Computed values

crystal & space group & theory & result \\
\hline
B2 PdIn & - & DFT (r2SCAN) & unit-cell volume (2 atoms) 35.02 Å³; volume per atom 17.51 Å³ \\
CsKMoF$_6$ & F$\bar{4}$3m, cubic & CHGNet 0.3.0 (machine-learned potential) & volume of the conventional unit cell 724.7 Å³; number of atoms in the cell 36 \\
KI$_2$ & C2/m, monoclinic & BLYP & cell volume V 715.0 Å³; number of atoms in the cell 12; volume per atom 59.58 Å³ \\
rutile tin dioxide & P4$_2$/mnm, tetragonal & DFT-LDA & cell volume (Z = 2) 71.96 Å³ \\
Sc2VMoC4 & R-3m & DFT (r2SCAN) & unit cell volume (hexagonal axes) 258.7 Å³; number of atoms in the cell 24 \\
CdHg$_4$STe$_4$ & Imm2, orthorhombic & r²SCANh & conventional cell volume 659.9 Å³; number of formula units Z 2 \\
SnZrS3 & Pnma & DFT (r2SCAN) & conventional cell volume 498.5 Å³; number of formula units Z 4 \\
WPd$_6$Zn & P4/mmm, tetragonal & DFT (PBEsol) & conventional cell volume (Z = 1) 115.3 Å³; volume per atom 14.42 Å³ \\